Computed values

r2SCAN+rVV10 run on silver (001) in contact with potassium tantalate (110) (remark: this method failed a lab check: a work of adhesion's change between two substrates) finished: work of separation (WoS) = 0.630 J/m2, min(W_sep, 2γ_metal) = 0.628 J/m2, equilibrium wetting angle θeq = 121 deg